Simulation summary

r²SCAN+rVV10 with HSE06 band edges gives Er on Bi's site in Bi2Se2S [Pnma] (site 4c at 0.01 0.25 0.17, in the growth that favours it most) (remark: further charges may be stable) a defect formation energy at mid-gap of 0.46 eV.

r²SCAN with HSE06 band edges predicts that Co on Ga's site in CuAu-ordered GaAlAs2 [P-4m2] (in the growth that favours it most) has a defect formation energy at mid-gap of 0.97 eV.

r²SCAN+rVV10 with HSE06 band edges predicts that Ba incorporated on the K sublattice in K₃AlAs₂ [P1̄] (2i site at (0.46, 0.42, 0.31), under the growth conditions most favorable for the defect) has a defect formation energy at mid-gap of 0.04 eV.

r²SCAN+rVV10 with HSE06 band edges gives F vacancy in RhSF [P3m1] (in the growth that favours it most) (remark: further charges may be stable) a defect formation energy at mid-gap of 1.35 eV.

r²SCAN with HSE06 band edges predicts that Ni on Ga's site in InGa3N4 [P3m1] (site 1b at 1/3 2/3 0.26, in equilibrium with the phases into which the crystal would decompose) (remark: further charges may be stable) has a defect formation energy at mid-gap of 2.37 eV.

r²SCAN with HSE06 band edges gives La incorporated on the Sr sublattice in SrMg₂N₂ [P3̄m1] (defect formation energy minimized over growth conditions) (remark: further charges may be stable) a defect formation energy at mid-gap of 0.08 eV.

r²SCAN+rVV10 with HSE06 band edges gives Si on Ga's site in Ag2InGaTe4 [I-4] (in the growth that favours it most) a defect formation energy at mid-gap of 0.57 eV.

r²SCAN with HSE06 band edges predicts that Sb incorporated on the Sn sublattice in Cu₂ZnSnSe₃S [P1] (defect formation energy minimized over growth conditions) has a defect formation energy at mid-gap of 0.77 eV.

r²SCAN with HSE06 band edges gives P incorporated on the Si sublattice in beta-Sr₂SiO₄ (defect formation energy minimized over growth conditions) (remark: further charges may be stable) a defect formation energy at mid-gap of -0.74 eV.

r²SCAN with HSE06 band edges gives interstitial N in BaZrN2 [P4/nmm] (in the growth that favours it most) (remark: further charges may be stable) a defect formation energy at mid-gap of 2.45 eV.

r²SCAN+rVV10 with HSE06 band edges predicts that Dy incorporated on the Cd sublattice in Cd₃BeTe₄ [I4̄2m] (Wyckoff 2a (0, 0, 0), at the chemical potential limit that most favors the defect) (remark: further charges may be stable) has a defect formation energy at mid-gap of 1.26 eV.

r²SCAN with HSE06 band edges gives Cd incorporated on the Cu sublattice in cuprite (Cu₂O) (defect formation energy minimized over growth conditions) a defect formation energy at mid-gap of 1.43 eV.

r²SCAN+rVV10 with HSE06 band edges gives Li incorporated on the Cd sublattice in ordered Mg₀.₂₅Cd₀.₇₅S [P4̄3m] (defect formation energy minimized over growth conditions) a defect formation energy at mid-gap of 0.44 eV.

r²SCAN with HSE06 band edges gives the N self-interstitial in Ca₃BN₃ [P4/mmm] (defect formation energy minimized over growth conditions) a defect formation energy at mid-gap of 1.83 eV.

r²SCAN with HSE06 band edges gives Sn incorporated on the As sublattice in LiAsSe₂ [Cc] (defect formation energy minimized over growth conditions) a defect formation energy at mid-gap of 0.78 eV.

r²SCAN+rVV10 with HSE06 band edges gives the F self-interstitial in KF·2H₂O [Pmc2₁] (defect formation energy minimized over growth conditions) a defect formation energy at mid-gap of 1.15 eV.

r²SCAN+rVV10 with HSE06 band edges gives H at an interstitial site in BiSe₂ [C2/m] (defect formation energy minimized over growth conditions) a defect formation energy at mid-gap of 1.15 eV.

r²SCAN+rVV10 with HSE06 band edges predicts that N on S's site in BaS3 [P-421m] (site 4e at 0.18 0.68 0.48, in the growth that favours it most) has a defect formation energy at mid-gap of 2.90 eV.

r²SCAN+rVV10 with HSE06 band edges predicts that antisite Te on the Cd sublattice in ordered Mg₀.₂Cd₀.₈Te [R3m] (Wyckoff 3a (0, 0, 0.4), at the chemical potential limit that most favors the defect) (remark: further charges may be stable) has a defect formation energy at mid-gap of 1.59 eV.

r²SCAN with HSE06 band edges predicts that a N vacancy defect in YWN₃ [C2/c] (Wyckoff position 8f (0.13, 0.24, 0.15), at the chemical potential limit most favorable to the defect) (remark: further charges may be stable) has a defect formation energy at mid-gap of 1.32 eV.

r²SCAN with HSE06 band edges predicts that Al incorporated on the Zr sublattice in RbZr₂(PO₄)₃ [R3̄c] (defect formation energy minimized over growth conditions) (remark: further charges may be stable) has a defect formation energy at mid-gap of 0.45 eV.

r²SCAN with HSE06 band edges predicts that the Na self-interstitial in NaBaP₃O₉ [P2₁2₁2₁] (defect formation energy minimized over growth conditions) (remark: further charges may be stable) has a defect formation energy at mid-gap of 0.35 eV.

r²SCAN with HSE06 band edges predicts that S vacancy in KPt2S3 [R-3m] (in the growth that favours it most) has a defect formation energy at mid-gap of 1.87 eV.

r²SCAN with HSE06 band edges predicts that Nd incorporated on the Sc sublattice in ordered Sc₀.₅Al₀.₅N [Pmc2₁] (defect formation energy minimized over growth conditions) has a defect formation energy at mid-gap of 0.74 eV.

r²SCAN with HSE06 band edges gives O vacancy in Hf2ON2 [P1] (site 1a at 0.56 0.03 0.78, in the growth that favours it most) (remark: further charges may be stable) a defect formation energy at mid-gap of 1.55 eV.

r²SCAN+rVV10 with HSE06 band edges gives interstitial Ba in Ba3Al3As5 [R-3c] (in the growth that favours it most) (remark: further charges may be stable) a defect formation energy at mid-gap of 1.10 eV.

r²SCAN with HSE06 band edges predicts that O incorporated on the P sublattice in orthorhombic CdP₂ (Wyckoff 4a (0.01, 0.73, 0.15), at the chemical potential limit that most favors the defect) has a defect formation energy at mid-gap of 2.35 eV.

r²SCAN with HSE06 band edges gives Si incorporated on the Ga sublattice in ordered CuGa₀.₅Al₀.₅O₂ [P3̄m1] (defect formation energy minimized over growth conditions) a defect formation energy at mid-gap of 1.48 eV.

r²SCAN with HSE06 band edges gives La incorporated on the Ca sublattice in SrCa₅O₆ [C2/m] (lattice site 4h, frac. coords 0 0.17 0.5, in the growth limit where the defect forms most readily) a defect formation energy at mid-gap of -1.19 eV.

r²SCAN with HSE06 band edges predicts that C incorporated on the P sublattice in BaGe₂P₂ [P4₂mc] (defect formation energy minimized over growth conditions) has a defect formation energy at mid-gap of 2.71 eV.

r²SCAN with HSE06 band edges gives antisite F on the O sublattice in KBOF₂ [P2₁/c] (4e site at (0.2, 0.14, 0.3), most favorable growth conditions for the defect) a defect formation energy at mid-gap of 0.96 eV.

r²SCAN with HSE06 band edges predicts that Zr incorporated on the Er sublattice in NdEr₃S₆ [P2₁/m] (2e site at (0.68, 0.25, 0.0), most favorable growth conditions for the defect) (remark: further charges may be stable) has a defect formation energy at mid-gap of -0.57 eV.